First-principles data

rVV10 gives C3H5AuIN (P21/m) a lowest optical phonon at the zone centre (negative if imaginary) of 17.26 cm⁻¹.
DFT (r2SCAN) predicts that La1 Mg1 (No. 63) (with the lattice vectors of LaIn) has a lowest optical phonon at the zone centre (negative if imaginary) of 44.96 cm⁻¹.
hybrid DFT (HSE06) predicts that Cl6 K1 Rb2 Tl1 (No. 148) has a lowest optical phonon at the zone centre (negative if imaginary) of 38.42 cm⁻¹.
DFT (r2SCAN) predicts that C3 Mg2 (No. 12) ((100)-plane biaxial strain: -1.5%) has a lowest optical phonon at the zone centre (negative if imaginary) of 244.7 cm⁻¹.
PET-OMAD-S (machine-learned potential) predicts that Cd4 Mg1 Se5 (No. 160) (+2.4% biaxial strain in (0001), no Poisson relaxation) has a lowest optical phonon at the zone centre (negative if imaginary) of 25.51 cm⁻¹.
optPBE-vdW gives Y2C electride a lowest optical phonon at the zone centre (negative if imaginary) of 126.9 cm⁻¹.
PET-OMAD-S (machine-learned potential) predicts that Hf2 In2 N1 (No. 166) has a lowest optical phonon at the zone centre (negative if imaginary) of 66.32 cm⁻¹.
DFT (r2SCAN) predicts that B2 N1 P1 (No. 122) has a lowest optical phonon at the zone centre (negative if imaginary) of 411.5 cm⁻¹, a mean lattice thermal conductivity at 300 K of 174.0 W/(m K), a lattice thermal conductivity along the c axis at 300 K of 163.9 W/(m K) and a mean lattice thermal conductivity at 300 K with a single isotope of each element of 187.2 W/(m K).
DFT (r2SCAN) gives Hf1 N2 Zn1 (No. 166) a lowest optical phonon at the zone centre (negative if imaginary) of 53.05 cm⁻¹.
PET-OMat-S (machine-learned potential) predicts that Mo1 Nb3 W2 (No. 10) has a lowest optical phonon at the zone centre (negative if imaginary) of 101.0 cm⁻¹.
PET-OMAD-S (machine-learned potential) predicts that Bi1 In1 Sb2 Se6 (No. 44) has a lowest optical phonon at the zone centre (negative if imaginary) of -32.19 cm⁻¹.
B3LYP+SOC predicts that Br2 Cd1 F2 Rb2 (No. 139) (with the lattice vectors of Rb2CdF2Cl2) has a lowest optical phonon at the zone centre (negative if imaginary) of 45.43 cm⁻¹.
DFT (PBEsol) predicts that Ge1 Nb2 O8 Sr1 (No. 12) has a lowest optical phonon at the zone centre (negative if imaginary) of 62.83 cm⁻¹, a mean electronic relative permittivity of 3.593 and a long-wavelength refractive index (mean over directions) of 1.896.
PET-OMat-S (machine-learned potential) predicts that In1 La1 Sn1 Y1 (No. 216) has a lowest optical phonon at the zone centre (negative if imaginary) of 100.8 cm⁻¹.
DFT (r2SCAN) gives Cd2 Ru1 Sc2 (No. 139) (with the lattice vectors of Sc2RuZn2) a lowest optical phonon at the zone centre (negative if imaginary) of 121.6 cm⁻¹.
PET-OMAD-S (machine-learned potential) predicts that Pt2 Y1 Zr1 (No. 123) has a lowest optical phonon at the zone centre (negative if imaginary) of 65.01 cm⁻¹.
hybrid DFT (HSE06) predicts that Cd1 Na1 S4 Sn1 Tl1 (No. 82) has a lowest optical phonon at the zone centre (negative if imaginary) of 36.15 cm⁻¹.
hybrid DFT (HSE06) predicts that LaTaO4 (Cmc21) (+3% biaxial strain in the (100) plane, other dimensions held) has a lowest optical phonon at the zone centre (negative if imaginary) of 58.88 cm⁻¹.
DFT (PBEsol) gives BaZn2P2 (P-3m1) a lowest optical phonon at the zone centre (negative if imaginary) of 72.03 cm⁻¹, a mean lattice thermal conductivity at 300 K of 6.230 W/(m K), a lattice thermal conductivity across the c axis at 300 K of 6.915 W/(m K), a lattice thermal conductivity along the c axis at 300 K of 4.860 W/(m K) and a mean lattice thermal conductivity at 300 K with a single isotope of each element of 6.451 W/(m K).
SevenNet-l3i5 (machine-learned potential) predicts that zinc-blende SiGe (No. 216) (+1.5% [110] uniaxial strain) has a lowest optical phonon at the zone centre (negative if imaginary) of 330.9 cm⁻¹.
DFT (PBEsol) predicts that MgCd2Se3 (Cmc21) (+2% biaxial strain in the (001) plane) has a lowest optical phonon at the zone centre (negative if imaginary) of 38.04 cm⁻¹.
MACE-MPA-0 (machine-learned potential) predicts that Nb2 Ni2 Y1 (No. 139) has a lowest optical phonon at the zone centre (negative if imaginary) of 52.86 cm⁻¹.
DFT (r2SCAN) predicts that ScAgHfS4 (Imma) has a lowest optical phonon at the zone centre (negative if imaginary) of 55.49 cm⁻¹, a mean lattice thermal conductivity at 300 K of 2.669 W/(m K) and a mean lattice thermal conductivity at 300 K with a single isotope of each element of 2.677 W/(m K).
optPBE-vdW predicts that PbSiO3 (Pm-3m) has a lowest optical phonon at the zone centre (negative if imaginary) of 115.4 cm⁻¹.